{"compound": "AgScSe2", "space_group": "I4_1/amd", "method": "MACE-MPA-0 (machine-learned potential)", "unit-cell volume (16 atoms) [Å³]": 364.5}
{"compound": "Ca4CdHg3Ge4", "space_group": "I-42m", "method": "DFT-r2SCAN", "unit-cell volume (24 atoms) [Å³]": 575.6, "volume per atom [Å³]": 23.98}
{"compound": "Ru2PdPtO8", "space_group": "Immm", "method": "OFR2", "unit-cell volume [Å³]": 255.2, "number of atoms in the cell": 24, "volume per atom [Å³]": 10.63}
{"compound": "Sc3Zr2N5", "space_group": "C2/m", "method": "DFT-r2SCAN", "unit-cell volume [Å³]": 465.2, "number of formula units Z": 4, "volume per atom [Å³]": 11.63}
{"compound": "CoNiSn", "space_group": "P6_3/mmc", "method": "r2SCAN+rVV10", "unit-cell volume (6 atoms) [Å³]": 81.84}
{"compound": "IrTe", "space_group": "R-3m", "method": "DFT-r2SCAN", "unit-cell volume (hexagonal axes) [Å³]": 276.5, "number of formula units Z": 6}
{"compound": "CoTeI", "space_group": "Pmmn", "method": "DFT (LDA)", "unit-cell volume (Z = 2) [Å³]": 150.3, "volume per atom [Å³]": 25.05}
{"compound": "TiRh2Al5", "space_group": "Cm", "method": "DFT-PBEsol", "unit-cell volume (Z = 2) [Å³]": 235.7}
{"compound": "Sc2Se3", "space_group": "C2/m", "method": "DFT-r2SCAN", "unit-cell volume [Å³]": 483.6, "number of formula units Z": 4}
{"compound": "TlI3", "space_group": "Pnma", "method": "r2SCAN+rVV10", "unit-cell volume [Å³]": 630.6, "number of atoms in the cell": 16, "volume per atom [Å³]": 39.41}
{"compound": "Mn6Ge2P", "space_group": "P-62m", "method": "DFT-r2SCAN", "unit-cell volume (9 atoms) [Å³]": 120.1, "volume per atom [Å³]": 13.34}
{"compound": "cubic cesium tin triiodide", "method": "PET-MAD-S 1.6 (machine-learned potential)", "unit-cell volume (5 atoms) [Å³]": 240.9, "volume per atom [Å³]": 48.18}
{"compound": "NaLi5As2", "space_group": "P3m1", "method": "DFT-PBEsol", "unit-cell volume [Å³]": 139.7, "number of formula units Z": 1, "volume per atom [Å³]": 17.47}
{"compound": "cesium lead iodide dibromide (CsPbIBr2)", "space_group": "Pmn2_1", "method": "DFT-HSE06", "unit-cell volume [Å³]": 853.4, "number of atoms in the cell": 20, "volume per atom [Å³]": 42.67}
{"compound": "TiCuAl3", "space_group": "P3m1", "method": "optB88-vdW", "unit-cell volume (5 atoms) [Å³]": 84.27}
{"compound": "wurtzite indium(III) phosphide", "space_group": "P6_3mc", "method": "r2SCAN+D4", "unit-cell volume [Å³]": 101.9, "number of atoms in the cell": 4}
{"compound": "In2AlAs3", "space_group": "Cm", "method": "DFT (LDA)", "unit-cell volume [Å³]": 309.1, "number of formula units Z": 2, "volume per atom [Å³]": 25.76}
{"compound": "BaBi2HfO6", "space_group": "R3", "method": "MACE-MPA-0+D3(BJ) (machine-learned potential)", "unit-cell volume (hexagonal axes) [Å³]": 493.3, "number of formula units Z": 3}
{"compound": "Pd2LiCd5", "space_group": "Cmmm", "method": "DFT-r2SCAN", "unit-cell volume (16 atoms) [Å³]": 285.5}
{"compound": "Ga2Cr7Te16", "space_group": "R-3m", "method": "r2SCAN+D4", "unit-cell volume (hexagonal axes) [Å³]": 2045, "number of formula units Z": 3}
{"compound": "Sr2Rh3PdGa4", "space_group": "P-4m2", "method": "DFT-r2SCAN", "unit-cell volume (10 atoms) [Å³]": 191.0}
{"compound": "Y2S", "space_group": "R-3m", "method": "DFT-r2SCAN", "unit-cell volume (hexagonal axes, Z = 3) [Å³]": 234.3, "volume per atom [Å³]": 26.03}
{"compound": "LuTiN2", "space_group": "R-3m", "method": "DFT-HSE06", "unit-cell volume (hexagonal axes, 12 atoms) [Å³]": 133.2, "volume per atom [Å³]": 11.10}
{"compound": "lithium fluoride (LiF)", "space_group": "P6_422", "method": "DFT-HSE06", "unit-cell volume (Z = 3) [Å³]": 53.88}